First-principles data

[DFT-HSE06] NiN4H6O4 (C2/m), at 6 GPa: theoretical smallest direct gap = 3.147 eV, median energy of the optical transitions = 8.020 eV
[DFT-HSE06] Cd1 Hg1 S2 (#33), -0.75% equibiaxial strain in (001): theoretical smallest direct gap = 1.283 eV, hole mass (harmonic mean over directions) = 0.313 m_e, energy relative to the unstrained cell = 0.898 meV/atom, mean in-plane stress, positive in tension = -0.745 GPa
[DFT-HSE06] H6 Pd1 Rb2 (#225), +1% equibiaxial strain in (001): theoretical smallest direct gap = 4.535 eV, energy relative to the unstrained cell = 0.282 meV/atom, mean in-plane stress, positive in tension = 0.257 GPa
[HSE06+D3(BJ)] C14H10Ga2Cl4O4 (P-1): theoretical smallest direct gap = 4.153 eV
[GW (G₀W₀@HSE06)] Ga1 Na1 S2 (#164), at the lattice parameters of NaInS₂: theoretical smallest direct gap = 3.158 eV
[DD-r2SCANH] thortveitite (Sc2Si2O7) (C2/m), -1.2% biaxial strain in the (001) plane: theoretical smallest direct gap = 8.310 eV
[HSE06+D3(BJ)] Ga1 In3 S1 Se3 (#8), at a pressure of 4 GPa: theoretical smallest direct gap = 1.450 eV
[DFT-HSE06] Cd1 Hg2 Mg1 Te4 (#156): theoretical smallest direct gap = 0.785 eV